Within MACE-MPA-0 (machine-learned potential), SrEuCuO4 (space group I4mm) is found to have a cell volume of 183.0 Å³ and a number of formula units Z of 2.